DFT results

trigonal Zn5HgMg2S8 (space group No. 156) by PET-OMat-S+D3(BJ) (machine-learned potential) -> C44 19.90 GPa, ν_VRH 0.337, longitudinal sound velocity vl (polycrystalline) 4.945 km/s, transverse elastic wave velocity in the polycrystal 2.450 km/s, Debye characteristic temperature from elastic data 297.3 K
tetragonal Ga2PdCo2IrMn2 (space group No. 115) by PET-OMat-S (machine-learned potential) -> C44 108.6 GPa, ν_VRH 0.315, longitudinal sound velocity vl (polycrystalline) 4.972 km/s, transverse elastic wave velocity in the polycrystal 2.585 km/s, Debye characteristic temperature from elastic data 364.9 K
tetragonal Zn4HgSSe4 (space group No. 119) by PET-OMAD-S+D3(BJ) (machine-learned potential) -> C44 34.38 GPa, ν_VRH 0.338, longitudinal sound velocity vl (polycrystalline) 4.061 km/s, transverse elastic wave velocity in the polycrystal 2.010 km/s, Debye characteristic temperature from elastic data 239.2 K
hexagonal Zr3La (space group No. 187) by PET-OMat-S (machine-learned potential) -> C44 23.42 GPa, ν_VRH 0.310, longitudinal sound velocity vl (polycrystalline) 3.832 km/s, transverse elastic wave velocity in the polycrystal 2.011 km/s, Debye characteristic temperature from elastic data 226.6 K